Computed values

Task: estimate the DFT-PBEsol result for K₂NaTa₃O₉ in P3̄m1, no. 164.
Answer: unit-cell volume (Z = 1) 188.3 Å³

Task: estimate the DFT-PBE result for VFeSb in F-43m.
Answer: cell volume V (12 atoms) 194.1 Å³

Task: estimate the DFT (r2SCAN) result for KLiO in Cmce.
Answer: unit cell volume 348.7 Å³ and number of atoms in the cell 24

Task: estimate the DFT (r2SCAN) result for Mg2HgSeTe2 in P1.
Answer: unit cell volume (Z = 1) 190.6 Å³

Task: estimate the DFT-PBEsol result for Nb₄O₅S₅ in P1̄, no. 2.
Answer: cell volume 316.0 Å³ and number of formula units Z 1

Q: What does HSE06+D3 give for CsCl-type CsI in Pm3̄m, no. 221?
A: The unit cell volume is 90.22 Å³ and the number of formula units Z is 1.

Task: estimate the DFT (r2SCAN) result for RbIrSe₂ in R3m, no. 160.
Answer: cell volume V (hexagonal axes, Z = 3) 291.5 Å³

Task: estimate the DFT (LDA) result for TiPt₂Al in Fm3̄m, no. 225.
Answer: volume of the unit cell (16 atoms) 234.6 Å³

Q: What does PET-OMat-S (machine-learned potential) give for Cd₂SeTe in P3m1, no. 156?
A: The unit cell volume is 132.3 Å³, the number of formula units Z is 1 and the volume per atom is 33.06 Å³.

Q: What does hybrid DFT (HSE06) give for Ga₄Al₂P₅Sb in P3m1, no. 156?
A: The conventional cell volume is 261.3 Å³ and the number of atoms in the cell is 12.

Q: What does r²SCAN+rVV10 give for Cs₃InCl₆ in P2₁/c, no. 14?
A: The volume of the unit cell is 711.6 Å³ and the number of atoms in the cell is 20.

Q: What does PET-MAD-S 1.6+D3(BJ) (machine-learned potential) give for FrYS₂ in P6₃/mmc, no. 194?
A: The cell volume V (Z = 2) is 237.4 Å³.

Task: estimate the WC result for CsCu₃S₂ in P3̄m1, no. 164.
Answer: volume of the unit cell 154.4 Å³, number of formula units Z 1 and volume per atom 25.73 Å³

Q: What does PET-OMat-S (machine-learned potential) give for TaRh3 in P63/mmc?
A: The cell volume is 354.4 Å³ and the number of formula units Z is 6.

Q: What does DFT-PBEsol give for Ga₅AlN₃P₃ in Cm, no. 8?
A: The unit-cell volume (24 atoms) is 364.5 Å³.

Task: estimate the r²SCAN+rVV10 result for cubic Sc₂O₃.
Answer: unit cell volume 945.6 Å³ and number of atoms in the cell 80

Q: What does DFT (r2SCAN) give for CoPd₇Ga₄ in Pm, no. 6?
A: The cell volume V (12 atoms) is 172.3 Å³.

Task: estimate the r²SCAN+rVV10 result for beta-SrBr₂.
Answer: unit-cell volume (12 atoms) 397.4 Å³

Q: What does DFT-PBEsol give for Pb₄MnSe₂Te₃ in I4mm, no. 107 (remark: not the ground state)?
A: The unit cell volume (20 atoms) is 591.2 Å³.

Q: What does DFT (r2SCAN) give for Na₂CN₂ in C2/m, no. 12?
A: The cell volume V is 127.8 Å³ and the number of formula units Z is 2.

Q: What does MACE-MPA-0 (machine-learned potential) give for CoCuSn₃ in P6₃mc, no. 186?
A: The volume of the unit cell (Z = 2) is 198.6 Å³.

Q: What does DFT (r2SCAN) give for La₃In₅ in Cmcm, no. 63?
A: The unit-cell volume (Z = 4) is 947.2 Å³.

Task: estimate the PET-OMAD-S (machine-learned potential) result for ZnInCd3 in Cm.
Answer: unit-cell volume (10 atoms) 222.3 Å³ and volume per atom 22.23 Å³

Task: estimate the DFT-PBEsol result for RuCr₂MoN₄ in Pmm2, no. 25.
Answer: unit cell volume (8 atoms) 71.29 Å³